DFT results

r2SCAN meta-GGA predicts that monoclinic ThB2P2O10 (space group Cc, no. 9) has a conventional cell volume of 889.2 Å³ and a number of atoms in the cell of 60.

EAM (force field) predicts that rhombohedral W6Cu7 (space group R-3m, no. 166) has a unit-cell volume (hexagonal axes) of 538.7 Å³ and a number of atoms in the cell of 39.

PET-OMat-S (machine-learned potential) predicts that monoclinic TiZrCoSi2 (space group C2/m, no. 12) has a unit-cell volume (Z = 4) of 298.9 Å³ and a volume per atom of 14.95 Å³.

r2SCAN+rVV10 gives tetragonal Zr3Bi2H4 (space group I4/mmm, no. 139) a unit cell volume of 259.4 Å³, a number of atoms in the cell of 18 and a volume per atom of 14.41 Å³.

DFT (PBEsol) predicts that trigonal CaCu2S2 (space group P-3m1, no. 164) has a unit-cell volume of 83.36 Å³, a number of atoms in the cell of 5 and a volume per atom of 16.67 Å³.

DFT (PBEsol) gives tetragonal Ba3BeN2O (space group P4/mmm, no. 123) a volume of the conventional unit cell of 140.2 Å³, a number of atoms in the cell of 7 and a volume per atom of 20.03 Å³.

r2SCAN meta-GGA gives tetragonal Al8Si (space group I4/mmm, no. 139) a unit-cell volume (18 atoms) of 281.5 Å³.

HSE06 hybrid DFT gives cubic Ba2FeSbO6 (space group Fm-3m, no. 225) (remark: not the ground state) a volume of the unit cell (40 atoms) of 528.7 Å³.

r2SCAN meta-GGA gives rhombohedral RhPt (space group R-3m, no. 166) a cell volume V (hexagonal axes, 6 atoms) of 87.06 Å³.

DFT (PBE) gives zinc-blende aluminum antimonide a volume of the unit cell (Z = 4) of 240.9 Å³.

DFT (PBEsol) gives ScSbRu2O6 (space group C2/m) a unit cell volume of 226.5 Å³, a number of formula units Z of 2 and a volume per atom of 11.32 Å³.

TM predicts that tetragonal SrAuLiSi2 (space group I-4m2, no. 119) has a volume of the unit cell (Z = 2) of 188.8 Å³.

DFT (PBEsol) gives monoclinic YLuGe2O7 (space group C2, no. 5) a unit cell volume of 302.2 Å³, a number of atoms in the cell of 22 and a volume per atom of 13.74 Å³.

MS2 predicts that tetragonal tungsten disilicide (space group I4/mmm, no. 139) has a volume of the conventional unit cell (Z = 2) of 80.04 Å³ and a volume per atom of 13.34 Å³.

r2SCAN meta-GGA gives monoclinic FeTiSiO5 (space group C2/c, no. 15) a cell volume V of 362.9 Å³ and a number of atoms in the cell of 32.

r2SCAN meta-GGA predicts that orthorhombic Ga4BPAs4 (space group Imm2, no. 44) has a cell volume V (Z = 2) of 405.9 Å³.

optB86b-vdW gives orthorhombic Ge2Sb2O (space group Cmc2_1, no. 36) (remark: doubtful: it relaxed to a cell whose proportions differ from the given one's by over 8%) a unit cell volume of 478.4 Å³ and a number of atoms in the cell of 20.

DFT (PBEsol) predicts that monoclinic GeSi4 (space group C2/m, no. 12) has a unit-cell volume of 410.3 Å³ and a number of formula units Z of 4.

HSE06 hybrid DFT gives cubic Mg6SiO8 (space group Fm-3m, no. 225) a volume of the conventional unit cell of 572.4 Å³ and a number of atoms in the cell of 60.

MACE-MPA-0+D3(BJ) (machine-learned potential) gives rhombohedral ordered MoS0.5SeTe0.5 (space group R3m, no. 160) a unit cell volume (hexagonal axes) of 363.2 Å³ and a number of atoms in the cell of 18.

r2SCAN+rVV10 gives tetragonal ordered Cd0.8Zn0.2S (space group I-4, no. 82) a volume of the unit cell (20 atoms) of 475.0 Å³ and a volume per atom of 23.75 Å³.

DFT (PBEsol) predicts that tetragonal Co2WGe2 (space group I4/mmm, no. 139) has a unit-cell volume of 132.4 Å³ and a number of atoms in the cell of 10.

r2SCAN meta-GGA predicts that hexagonal Ti3ZnN (space group P6_3/mmc, no. 194) has a conventional cell volume of 136.4 Å³ and a number of atoms in the cell of 10.

r2SCAN meta-GGA gives RbAgTa2O6 (space group Fm-3m) a conventional cell volume (40 atoms) of 510.0 Å³ and a volume per atom of 12.75 Å³.